First-principles data

a-Al₀.₆Hf₀.₄O₁.₄₆N₀.₁₆/4H-SiC gate stack
functional: r2SCAN with hybrid band edges
remark: a learned potential made the glass; this method failed a lab check: barrier for electrons
conduction-band offset ΔEc (Al₀.₆Hf₀.₄O₁.₄₆N₀.₁₆ relative to 4H-SiC): 0.923 eV

half-Heusler LiZnAs
functional: r2SCAN
lattice vibrational free energy at 50 K: 38 meV/atom
lattice vibrational free energy at 100 K: 35 meV/atom
lattice vibrational free energy at 200 K: 20 meV/atom
lattice vibrational free energy at 298 K: -6 meV/atom
lattice vibrational free energy at 600 K: -127 meV/atom
lattice vibrational free energy at 1000 K: -346 meV/atom